Simulation summary

r2SCAN predicts that orthorhombic BiGa<sub>2</sub>OF<sub>7</sub> (Imm2, No. 44) has a band gap pressure coefficient of 7.3 meV/GPa, a computed band-gap deformation potential dE_g/d ln V of -0.48 eV, a computed logarithmic volume derivative of the minimum direct bandgap of -1.18 eV and a K of 66.4 GPa.
r2SCAN predicts that O_C at the Mo(110)/4H-SiC(0001) interface (1.22×10¹⁴ per cm²) (remark: the cell has a built-in field; an idealized interface; this method failed its lab check on Si and Ge) has an electron barrier height of 1.53 eV and a Schottky barrier height to p-type material, φ<sub>Bp</sub> of 1.07 eV.
r2SCAN predicts that KV2IO8 (C2/m) has a m*<sub>h</sub>,b of 1.8 m0, a m* of holes at 9° from the normal to (100) of 2.5 m0 and an effective hole mass along a direction tilted 9° from the c axis of 7.0 m0.
r2SCAN+rVV10 gives triclinic C<sub>6</sub>H<sub>8</sub>Br<sub>2</sub>O<sub>2</sub>S (P-1, No. 2) an average QTAIM atomic volume of C of 9.5 Å^3, an average QTAIM atomic volume of H of 5.8 Å^3, an average QTAIM atomic volume of O of 19.0 Å^3, an average QTAIM atomic volume of S of 7.0 Å^3 and an average QTAIM atomic volume of Br of 35.9 Å^3.
HSE06 predicts that a V<sub>Si</sub> center in orthorhombic Ag<sub>2</sub>SiO<sub>3</sub> (P2<sub>1</sub>2<sub>1</sub>2<sub>1</sub>, No. 19) has a (2-/3-) thermodynamic transition level above the valence band edge of 1.53 eV and a (2-/3-) thermodynamic transition level below the conduction band edge of 0.49 eV.
r2SCAN predicts that orthorhombic SnP<sub>2</sub>N<sub>4</sub> (Cmm2, No. 35) has a shear modulus G of 70.4 GPa, a Young's modulus E of 163 GPa, a Poisson's ratio of 0.16, a mass per unit volume of 4.11 g/cm³, a K of 79.4 GPa and an A<sub>U</sub> of 0.25.
HSE06 predicts that a Lu<sub>Hf</sub> center in a-O<sub>0.625</sub>Al<sub>0.25</sub>Hf<sub>0.125</sub> (mean over sites) (remark: this method missed its lab check; a learned potential made the glass) has a vertical transition level (0 → -1) relative to the valence band maximum of 2.63 eV and a vertical trap depth below the conduction band edge for q = 0 → -1 of 3.05 eV.
PBEsol predicts that a neutral V-on-Ti antisite in Ta3TiVC5 (R3m) (40-atom cell, from the pure elements) has a defect formation energy of 1.19 eV.
PBEsol predicts that tetragonal CuAgSO<sub>4</sub> (I-4, No. 82) has a lowest optical phonon frequency at Γ (imaginary shown as negative) of 32.20 1/cm.
r2SCAN+rVV10 with HSE06 band edges gives a LaOF(101) [P4/nmm]/Mg<sub>2</sub>Sn(111) [Fm-3m] stack a valence band discontinuity ΔE<sub>v</sub> (positive if higher in LaOF) of -4.35 eV and a conduction band discontinuity ΔE<sub>c</sub> (positive if higher in LaOF) of 2.01 eV.
r2SCAN+rVV10 gives tetragonal Ga<sub>2</sub>SiSe (I-42d, No. 122) a volume per atom of 22.9 Å³/atom.
r2SCAN+rVV10 with HSE06 band edges predicts that C on N's site in La4N2Se3 (C2/c) has a ZPL energy for hole capture by the -1 charge state of 1.36 eV, a reorganisation energy λ for hole capture by a centre of charge -1 of 0.41 eV, an average phonon energy ⟨ħω⟩ for hole trapping at a defect of charge -1 of 30 meV, a lower bound on the Huang–Rhys factor S for hole capture in charge state -1 of 13.4, a classical energy barrier for hole capture by multiphonon emission at charge -1 of 0.56 eV and a vertical emission energy for radiative hole capture by the -1 state of 0.95 eV.
r2SCAN gives orthorhombic SrSiO<sub>3</sub> (Pna2<sub>1</sub>, No. 33) (at 300 K) a lattice contribution to the thermal conductivity parallel to a of 4.4 W/(m K), a phonon thermal conductivity along b of 2.3 W/(m K) and a c-axis lattice thermal conductivity of 4.7 W/(m K).
r2SCAN+rVV10 predicts that orthorhombic FrZnCmSe<sub>3</sub> (Cmcm, No. 63) has a n(Zn 3d) per atom summed over filled states of 10, an occupied Zn 3d band center relative to the valence band maximum of -6.39 eV, an occupation number n_6d per Cm atom of 2.0, an occupation number n_5f per Cm atom of 7.2, an occupied Cm 5f band center relative to the VBM of -2.40 eV and a n(Se 4p) per atom summed over filled states of 4.9.
r2SCAN predicts that orthorhombic ordered YAs<sub>0.75</sub>P<sub>0.25</sub> (Cmmm, No. 65) has a volume-normalised absorption cross-section of a small spherical particle in water over 400–700 nm of 12 μm²/μm³ and a volume-normalised absorption cross-section of a small spherical particle in water over 700–1350 nm of 3.8 μm²/μm³.
r2SCAN gives triclinic Sr<sub>3</sub>Al<sub>3</sub>N<sub>5</sub> (P-1, No. 2) (at 600 K) a phonon frequency at which cumulative κ<sub>lat</sub> reaches 50% of the total of 56 1/cm and a phonon frequency at which cumulative κ<sub>lat</sub> reaches 90% of the total of 342 1/cm.
HSE06 gives monoclinic Sr<sub>4</sub>GaBi (C2/c, No. 15) a computed energy band gap of 0.00 eV.
r2SCAN gives Sc3HfNi4 (I4/mmm) a real permittivity ε′ at 633 nm of 1.1 and an imaginary part of the dielectric function at 633 nm of 7.6.
r2SCAN predicts that monoclinic LiSrB<sub>3</sub>S<sub>6</sub> (Cc, No. 9) has a vibrational frequency with the highest IR intensity of 872 1/cm, an IR intensity of the most intense mode of 815 km/mol, a sum of IR intensities of 4715 km/mol and a maximum polar LO phonon wavenumber of 964 1/cm.
r2SCAN predicts that monoclinic PuH<sub>2</sub>CP<sub>2</sub>O<sub>6</sub> (C2/m, No. 12) has a m*<sub>DOS</sub> (electrons) of 14 m0, a N<sub>c</sub> at 300 K of 1.4e+21 cm⁻³, an energy offset of the next same-spin conduction band of 0.00 eV, a spin splitting between the conduction band edges of 1.05 eV, a hole eff. mass of 11 m0 and a hole density-of-states effective mass of 5.7 m0.
SevenNet-l3i5 (machine-learned potential) predicts that AgRu (P4/mmm) has a volume per atom of 15.7 Å³/atom.
r2SCAN+rVV10 with HSE06 band edges gives ZrSeS on Bi2Te3 (remark: this method failed a lab check: barrier for holes) a valence band discontinuity ΔE<sub>v</sub> (positive if higher in Bi<sub>2</sub>Te<sub>3</sub>) of 0.530 eV.
r2SCAN+rVV10 gives Fm-3m CeO2(111) on R-3m NaHoS2(0001) a work of separation of 0.60 J m⁻², a minimum distance across the interface d<sub>min</sub> of 2.63 angstrom and a dipole-induced potential shift at the interface of 1.66 eV.
r2SCAN gives orthorhombic Sr<sub>3</sub>Ag<sub>9</sub>In<sub>2</sub> (Immm, No. 71) a bare plasma frequency ω<sub>pl</sub> of 4.16 eV, a √⟨v_F²⟩ of 5.88 ×10⁵ m/s, a figure of merit ρ<sub>0λ</sub> of 18.5 ×10⁻¹⁶ Ω m², a smallest intraband plasma frequency of 3.58 eV, a largest principal plasma frequency of 4.92 eV and a ρλ product along the best axis of 13.8 ×10⁻¹⁶ Ω m².
r2SCAN+rVV10 predicts that Tl2HgSnI4 (C2/m) has a m*<sub>DOS</sub> (electrons) of 0.50 m0, a N<sub>c</sub> at 300 K of 8.9e+18 cm⁻³, a ΔE to next CB of 1.04 eV, a hole eff. mass of 0.56 m0, a hole density-of-states effective mass of 0.88 m0 and an effective density of states for holes at T = 300 K of 2.1e+19 cm⁻³.
r2SCAN with HSE06 band edges predicts that a N<sub>O</sub> center in orthorhombic WO<sub>3</sub> (Pbcn, No. 60) (site 8d at 0.22 0.49 0.01) has a ZPL energy for hole capture by the -1 charge state of 1.46 eV, a reorganisation energy λ for hole capture by a centre of charge -1 of 0.70 eV, an average phonon energy ⟨ħω⟩ for hole trapping at a defect of charge -1 of 69 meV, a lower bound on the Huang–Rhys factor S for hole capture in charge state -1 of 10.2, a classical energy barrier for hole capture by multiphonon emission at charge -1 of 0.20 eV and a vertical emission energy for radiative hole capture by the -1 state of 0.76 eV.
r2SCAN+rVV10 predicts that rhombohedral HfNCl (R-3m, No. 166) (at 600 K) has a phononic part of the thermal conductivity of 5.9 W/(m K), a k<sub>L</sub> (no isotope scattering) of 6.0 W/(m K), a lattice thermal conductivity including grain-boundary scattering (100 nm grains) of 4.5 W/(m K), a lattice contribution to the thermal diffusivity of 2.6 mm²/s, a C<sub>V</sub>/V of 2.30 MJ/(m³ K) and a heat-capacity-weighted mean anharmonic linewidth relative to frequency (%) of 2.0.
r2SCAN predicts that monoclinic YZn<sub>11</sub>Ga (C2/m, No. 12) has a volume per atom of 15.3 Å³/atom.
r2SCAN predicts that orthorhombic ordered ZrGa<sub>0.75</sub>Al<sub>0.25</sub> (Pmm2, No. 25) has an imaginary part of the dielectric constant due to interband transitions at 3 eV of 13 and an imaginary part of the dielectric constant due to interband transitions at 5 eV of 9.2.
r2SCAN with spin–orbit coupling predicts that monoclinic Sr<sub>2</sub>ZnSbN (P2<sub>1</sub>/m, No. 11) (remark: The undoped crystal's own electrons and holes change the coefficient by 10 μV/K or more up to 10¹⁹ per cm³ at 900 K, and the second set's often at heavier doping and lower temperature too. Those values hang on the gap, and on giving electrons and holes the same relaxation time. r2SCAN usually makes a gap too narrow. HSE06 gives these bands a gap of 1.00 eV) has a thermoelectric power of the undoped crystal along its lowest-resistivity direction at 600 K of 475 μV/K, a thermoelectric power of the undoped crystal along its lowest-resistivity direction at 900 K of 344 μV/K, an intrinsic Seebeck coefficient along the second most conductive axis at 600 K of -241 μV/K, an intrinsic Seebeck coefficient along the second most conductive axis at 900 K of -166 μV/K, a 600 K undoped thermopower along the axis of third-highest σ of 28 μV/K and a 900 K undoped thermopower along the axis of third-highest σ of -26 μV/K.
HSE06 predicts that orthorhombic KCaBr<sub>3</sub> (Cmcm, No. 63) has a cell parameter a of 4.288 angstrom, a unit cell dimension b of 14.35 angstrom, a length of lattice vector c of 10.79 angstrom, a mass per unit volume of 3.192 g/cm³, a ⟨d<sub>NN</sub>⟩ of 2.983 angstrom and a smallest first-neighbour distance of calcium of 2.889 angstrom.
r2SCAN gives monoclinic Hf<sub>6</sub>Fe<sub>2</sub>N (P2<sub>1</sub>/c, No. 14) a D(E<sub>F</sub>) with spin-orbit interaction of 0.65 per eV per atom and a cohesive energy with SOC of 6.02 eV atom⁻¹.